monoclinic HfO2, defect pair of the Hf vacancy and O-site F (V_Hf–F_O) / HSE06 (remark: the host may rearrange around F_O–v_Hf(+1); the host may rearrange around F_O–v_Hf(0)) / transition level above valence band (+1/0): 1.13 eV / transition level below conduction band (+1/0): 4.56 eV
lanthanum aluminum phosphide La2AlP3 in No. 15 / r2SCAN / volume: 24.4 Å³/atom
intermetallic Ba4PtAg2 in No. 12 / r2SCAN / mean Bader charge (Ba): 0.95 e / mean Bader charge (Pt): -1.78 e / mean Bader charge (Ag): -1.02 e
calcium nickel cobalt fluoride CaNiCoF6 in No. 102 / r2SCAN+U and HSE06 / electronic permittivity: 2.25 / ionic permittivity: 3.79 / refractive index: 1.50 / birefringence: 0.030 / reflectance below the gap: 0.040 / electronic polarisability: 8.07 Å³ per formula unit
chalcopyrite ZnSnAs2, positive charge carriers (holes) / r2SCAN with spin–orbit coupling (remark: The undoped crystal's own electrons and holes change the coefficient by 10 μV/K or more up to 10¹⁸ per cm³ at 600 K and up to 10¹⁹ at 900 K, and the second set's often at heavier doping and lower temperature too. Those values, of which some even have their sign reversed, hang on the gap, and on giving electrons and holes the same relaxation time. r2SCAN usually makes a gap too narrow. HSE06 gives these bands a gap of 0.71 eV) / Seebeck coefficient at 900 K (doping 1e+18 per cm³): -72 μV/K / Seebeck coefficient at 900 K (doping 1e+19 per cm³): 323 μV/K / Seebeck coefficient at 900 K (doping 1e+20 per cm³): 240 μV/K / Seebeck coefficient at 900 K (doping 1e+21 per cm³): 103 μV/K
intermetallic BaPd2Zn5 in No. 71 / r2SCAN / interband ε2 (3 eV): 5.2 / interband ε2 (5 eV): 4.3
intermetallic FeRhPt6 in No. 123 / r2SCAN / elastic constant (C11): 397 GPa / elastic constant (C12): 156 GPa / elastic constant (C13): 209 GPa / elastic constant (C33): 337 GPa / elastic constant (C44): 115 GPa / elastic constant (C66): 64.3 GPa
vanadium fluoride VF4 in No. 14, at 300 K / r2SCAN+U+rVV10 / median speed (heat carriers along the best direction): 2.3 km/s / median lifetime (heat carriers along the best direction): 1.4 ps
Ba4 Bi2 O12 Ta1 Y1 in No. 10, gap: HSE06, wavelength: 589, thickness: 500 / an independent-particle absorption spectrum (r2SCAN, shifted to HSE06's gap) / calculated height of the onset of absorption above the band gap: 0.93 eV / refractive index at 589 nm: 2.30 / birefringence at 589 nm: 0.345
Na4 O5 Sb1 in No. 79 / HSE06 / calculated band gap: 0.75 eV
potassium vanadium molybdenum oxide KVMoO6 in No. 9 / at 0 K, r2SCAN / largest clamped Pockels coefficient r: 40.92 pm/V / largest clamped n³r over the permittivity along the field: 9.51 pm/V / clamped n³r in the best direction: 443.6 pm/V
chalcopyrite ZnSiP2 in I-42d, holes / HSE06 with spin–orbit coupling / highest power factor over relaxation time (with a coefficient of at least 100 microvolt per K, 300 K): 16 ×10¹⁰ W/(m K² s)
ThRuC2 in P41 / r2SCAN / volume: 14.6 Å³/atom
intermetallic Ba2MgAu3Zn4 in No. 115 / r2SCAN / colour CIELAB (L*): 84 / colour CIELAB (a*): 3 / colour CIELAB (b*): 8 / colour CIELAB (C*): 8
strontium scandium oxide Sr3Sc2O6 in No. 139, interstitial Sc (Sc_i) / r2SCAN with HSE06 band edges (remark: further charges may be stable) / unpaired electrons (charge +3): 0.00 / unpaired electrons (charge +2): 1
Gd2 I2 Si1 in No. 164 / r2SCAN+rVV10 / field gradient Vzz (I): 1.38 ×10²¹ V/m² / field gradient's asymmetry (I): 0.08 / quadrupole coupling size (I): 23.0 MHz / highest NQR line (I): 6.89 MHz
Sc2Mo3O12 in Pbcn / r2SCAN with HSE06 band edges (remark: only lower bounds) / n type limit below conduction band: 0.10 eV
Pm-3m BaSnO3(110) on P213 ZrOS(110) / r2SCAN+rVV10 with HSE06 band edges / valence offset (film less substrate): -1.51 eV / conduction offset (film less substrate): -2.41 eV
rubidium copper palladium fluoride RbCuPdF5 in No. 62 / r2SCAN+U / field gradient Vzz (Rb): -3.95 ×10²¹ V/m² / field gradient's asymmetry (Rb): 0.13 / quadrupole coupling size (Rb): 12.8 MHz / highest NQR line (Rb): 6.40 MHz / field gradient Vzz (Cu): -25.8 ×10²¹ V/m² / field gradient's asymmetry (Cu): 0.11
CaSi6N8 in Imm2 / r2SCAN / energy of formation: -1.26 eV/atom
intermetallic SmMgIn in No. 189 / r2SCAN / rms displacement at 298 K (Sm, c): 0.087 Å / rms displacement at 298 K (Sm, perpendicular to c): 0.094 Å / rms displacement at 298 K (Mg, c): 0.108 Å / rms displacement at 298 K (Mg, perpendicular to c): 0.102 Å / rms displacement at 298 K (In, c): 0.085 Å / rms displacement at 298 K (In, perpendicular to c): 0.095 Å
intermetallic Tm2Ni2In in No. 65 / r2SCAN / electrons per atom (filled shells, In 5p): 2.3 / band centre from the Fermi level (filled shells, In 5p): -2.26 eV
silver zinc indium selenide AgZn2InSe4 in No. 121 / AFQMC on cohesion (against r2SCAN+rVV10) / correction by AFQMC to the cohesive energy: -0.13 eV per atom
orthorhombic Sc2W3O12, Sc-site vanadium / HSE06 / transition level above valence band (+2/+1): 1.01 eV / transition level below conduction band (+2/+1): 4.74 eV / transition level above valence band (+1/0): 2.36 eV / transition level below conduction band (+1/0): 3.39 eV / transition level above valence band (0/-1): 4.50 eV / transition level below conduction band (0/-1): 1.24 eV
Rb2KBiF6 in Fm-3m / r2SCAN / electrons per atom (filled shells, Rb 4p): 6.0 / band centre from the valence band top (filled shells, Rb 4p): -9.67 eV / electrons per atom (filled shells, K 3p): 6.0 / band centre from the valence band top (filled shells, K 3p): -10.62 eV / electrons per atom (filled shells, Bi 6s): 1.8 / band centre from the valence band top (filled shells, Bi 6s): -7.03 eV
Ag1 C1 F3 O3 S1 in No. 148 / r2SCAN+rVV10 (remark: without LO-TO splitting) / top optical phonon: 1195 cm-1
magnesium manganese boride MgMnB4 in No. 65 / r2SCAN / mean spins with what they induce (Mn): 1.64 μB
aluminum selenide AlSe2 in No. 1 / HSE06 / density: 3.885 g/cm³ / mean distance to the nearest neighbour: 2.358 Å / lattice constant a: 3.872 Å / lattice constant b: 6.283 Å / lattice constant c: 7.154 Å / mean distance from the Al site to its 4 nearest neighbours: 2.416 Å
intermetallic LiAu6Sn9 in No. 156 / r2SCAN / energy of formation: -0.15 eV/atom
copper zinc chloride Cu2ZnCl4 in No. 111 / GFN1-xTB (tight binding) / volume: 23.1 Å³/atom
61.1SiO2–25.7B2O3–13.2P2O5 glass (mol%) / r2SCAN+rVV10 (remark: a learned potential made the glass) / electronic dielectric constant: 2.15 / static dielectric constant: 3.80
intermetallic Cs3Zn2InBi3 in No. 59 / r2SCAN+rVV10 / shear modulus: 8 GPa / Young's modulus: 21 GPa